First-principles data

r²SCAN predicts that PaN2 (P21/c) has a total magnetic moment per formula unit of 0.00 μ_B.